Calculated properties

Within CCSD(T) embedded in RPA+, Mg$_{i}$ diffusion in bixbyite yttrium sesquioxide (+2 charge state) (remark: this method missed its lab check) is found to have an E$_{mig}$ for diffusion in three dimensions of 1.08 eV.
elpasolite Cs$_2$F$_6$GaK was studied in r2SCAN, where its E above hull equals 0.0 meV per atom, its E$_{coh}$ equals 4.12 eV/atom and its theoretical density equals 4.49 g cm⁻³.
Within r2SCAN with HSE06 band edges, PtSi on Cd2SeTe(110) (remark: this method failed a lab check: a barrier's change between two contacts on one III–V crystal; this method failed a lab check: a barrier's change between two nitrides or other such compounds on Si or Ge) is found to have an n-SBH of -0.182 eV and a p-SBH of 1.28 eV.
AlBePTe (space group R3m, No. 160) was studied in HSE06, where its calculated smallest valence-to-conduction band separation at the same k-point equals 3.11 eV, its calculated band gap with SOC equals 2.02 eV, its theoretical density equals 3.78 g cm⁻³ and its E$_{compound}$ − E$_{competing}$ phases equals 20 meV per atom.
Within r2SCAN, CuS$_8$Sc$_5$ (space group F$\bar{4}$3m, No. 216) is found to have a heat of formation of -2.0 eV/atom.
Br$_6$PbRb$_2$ (space group Fm$\bar{3}$m, No. 225) was studied in r2SCAN+rVV10, where its E above hull equals 32 meV per atom, its E$_{coh}$ equals 2.77 eV/atom, its theoretical density equals 4.65 g cm⁻³ and its formation enthalpy with spin-orbit coupling equals -1.231 eV/atom.
Within r2SCAN + SOC, holes in Hg3BeS4 (space group I-42m) (remark: The undoped crystal's own electrons and holes change the coefficient by 10 μV/K or more up to 10¹⁸ per cm³ at 900 K, and the second set's often at heavier doping and lower temperature too. Those values hang on the gap, and on giving electrons and holes the same relaxation time. r2SCAN usually makes a gap too narrow. HSE06 gives these bands a gap of 1.38 eV) is found to have a maximum S²σ/τ at room temperature of 18 ×10¹⁰ W/(m K² s), a maximum S²σ/τ at 600 K of 50 ×10¹⁰ W/(m K² s) and a maximum S²σ/τ at 900 K of 73 ×10¹⁰ W/(m K² s).
Within r2SCAN+rVV10, Ge and Si on each other's sites in As$_4$Cd$_2$GeSi (space group I$\bar{4}$, No. 82) (charge: 0) is found to have an antisite pair formation energy (nearby sites) of 0.02 eV.
MgB$_4$O$_7$ (magnesium tetraborate) (space group Ama2, No. 40) was studied in HSE06, where its calculated energy band gap equals 9.2 eV.
Within r2SCAN+D3(BJ)-ATM, Li2LaInO4 (space group I-42m) is found to have a CBM effective mass of 0.52 mₑ.
Within r2SCANh, Ca$_2$H$_2$Te (space group P$\bar{3}$m1, No. 164) is found to have a calculated energy band gap of 2.2 eV.
Within r2SCAN with HSE06 band edges, a P$_{N}$ center in BaN$_8$Si$_6$ (space group Imm2, No. 44) (multiplicity 4, Wyckoff letter c, fractional position 0.22, 0, 0.54) (remark: further charges may be stable) is found to have an ε(+1/0) − E$_v$ of 1.05 eV and an E$_c$ − ε(+1/0) of 3.47 eV.
AlCu$_{15}$Fe$_3$NO$_{38}$Sc$_{16}$Ti (space group P3, No. 143) was studied in r2SCAN+U, where its net magnetization after relaxing the spin orientations equals 0.00 T and its ΔE = E(FM) − E(lowest order, noncollinear included) equals 361 meV per magnetic atom.
C12H20CoN6O8S2 (space group C2/m) was studied in HSE06, where its calculated energy band gap equals 2.6 eV.
Within r2SCAN+rVV10, C$_{21}$H$_{30}$CuF$_6$Sb (space group R3, No. 146) is found to have a calculated direct band gap with SOC of 3.90 eV.
SnICl (space group Pnma) was studied in r2SCAN+rVV10, where its root-mean-square displacement of Sn along one axis at 0 K equals 0.051 Å, its root-mean-square displacement of I along one axis at 0 K equals 0.047 Å and its root-mean-square displacement of Cl along one axis at 0 K equals 0.062 Å.
ScZn12 (space group I4/mmm) was studied in r2SCAN, where its relative increase in electrical resistivity with temperature at room temperature equals 0.35 % per K, its volume resistivity at 77 K equals 2.0 μΩ-cm, its 8 nm wire resistivity at room temperature along the best of three axes equals 16 μΩ-cm, its current-weighted MFP at room temperature equals 15 nm, its Drude relaxation time at room temperature equals 14 fs and its electronic contribution to the thermal conductivity at room temperature (Wiedemann–Franz law) equals 69 W m-1 K-1.
amorphous GeSbSe (atomic ratio Ge:Sb:Se = 18:20:62) was studied in r2SCAN+rVV10 (remark: a learned potential made the glass), where its harmonic specific heat at 100 K equals 0.207 J/g·K, its harmonic specific heat at 150 K equals 0.243 J/g·K, its harmonic specific heat at 200 K equals 0.261 J/g·K, its harmonic specific heat at 250 K equals 0.270 J/g·K, its harmonic specific heat at room temperature equals 0.275 J/g·K and its harmonic specific heat at 400 K equals 0.281 J/g·K.
Within r2SCAN, Fe$_{21}$P$_6$W$_2$ (space group Fm$\bar{3}$m, No. 225) is found to have a magnetic polarization J of 1.30 T and a spin polarization of the density of states at the Fermi level of -81 %.
The 99Ru Mössbauer spectrum of BiLa$_5$Ru$_2$ (space group I4/mcm, No. 140) was studied in r2SCAN, where its isomer shift (IS) at the Ru site relative to Ru metal equals 0.06 mm/s, its electric quadrupole interaction parameter eQV_zz for ruthenium equals -0.55 mm/s, its EFG V$_{zz}$ (Ru) equals -7.06 ×10²¹ V/m² and its η of the EFG at Ru equals 0.53.
AgF$_9$Pb$_2$Rb$_3$ (space group P$\bar{3}$m1, No. 164) was studied in r2SCAN, where its total DOS at the Fermi energy calculated with SOC equals 0.17 per eV per atom.
Li$_2$Mg$_2$S$_6$U (space group C2/m, No. 12) was studied in r2SCAN, where its E above hull equals 62 meV per atom, its E$_{coh}$ equals 4.21 eV/atom, its theoretical density equals 3.75 g cm⁻³ and its formation enthalpy with spin-orbit coupling equals -1.525 eV/atom.
Within HISS, Fe$_3$OsRu$_2$Ta$_3$Zn$_3$ (space group Imm2, No. 44) is found to have a net magnetic moment μ of 0.4 Bohr magnetons per atom.
Within r2SCAN+rVV10, orthorhombic calcium metatantalate is found to have a total (electronic + ionic) dielectric constant of 37. Experimentally, CaTa2O6 (phase not stated) has a static permittivity of 21.2 (microwave dielectric ceramic).
AlBiO$_8$V$_2$ (space group P$\bar{3}$m1, No. 164) was studied in r2SCAN, where its Pugh's ratio B/G equals 2.98, its longitudinal wave speed c$_L$ equals 5.94 km/s, its shear wave velocity equals 2.86 km/s, its mean sound speed equals 3.21 km/s, its θ$_D$ equals 404 K and its minimum lattice thermal conductivity κ$_{min}$ equals 1.2 W m-1 K-1.
Within HSE06, a V$_{N}$ center in N$_4$SiSnZn$_2$ (space group Pmn2$_1$, No. 31) (on the 2a site, fractional coordinates 0, 0.68, 0.33) is found to have an ε(+2/+1) − E$_v$ of 0.09 eV, an E$_c$ − ε(+2/+1) of 2.47 eV, an ε(+1/0) − E$_v$ of 2.52 eV and an E$_c$ − ε(+1/0) of 0.03 eV.
Electrons in CaLa$_2$B$_{10}$O$_{19}$ (lanthanum calcium borate) (space group C2, No. 5) was studied in r2SCAN + SOC (remark: The electrons are so heavy that they may hop rather than move in bands, which the calculation assumes), where its thermopower S with 1e+18 carriers/cm³ at 900 K equals -922 uV/K, its thermopower S with 1e+19 carriers/cm³ at 900 K equals -724 uV/K, its thermopower S with 1e+20 carriers/cm³ at 900 K equals -525 uV/K and its thermopower S with 1e+21 carriers/cm³ at 900 K equals -326 uV/K.
Within r2SCAN, Cu3AgCl4 (space group I-42m) (+0.8% biaxial strain in the (001) plane) (remark: without LO-TO splitting) is found to have a maximum zone-center phonon frequency (no LO-TO splitting) of 243 1/cm.
Within r2SCAN, LaPdGa11 (space group C2/m) is found to have a density of states at the Fermi level of 0.35 per eV per atom.
Within r2SCAN+rVV10, AlGaSe$_3$TeZn (space group P1, No. 1) (temperature: 600 K) is found to have a phonon frequency below which 50% of the heat is carried of 39 1/cm and a phonon frequency below which 90% of the heat is carried of 75 1/cm.
Electrons in Ba$_5$P$_4$ (space group Cmce, No. 64) was studied in HSE06 + SOC, where its maximum S²σ/τ at room temperature equals 20 ×10¹⁰ W/(m K² s), its maximum S²σ/τ at 600 K equals 25 ×10¹⁰ W/(m K² s) and its maximum S²σ/τ at 900 K equals 26 ×10¹⁰ W/(m K² s).
Within r2SCAN + SOC, electrons in Ba2LaSbO6 (space group C2/m) is found to have a thermopower S with 1e+18 carriers/cm³ at 600 K of -574 uV/K, a thermopower S with 1e+19 carriers/cm³ at 600 K of -380 uV/K, a thermopower S with 1e+20 carriers/cm³ at 600 K of -210 uV/K and a thermopower S with 1e+21 carriers/cm³ at 600 K of -94 uV/K.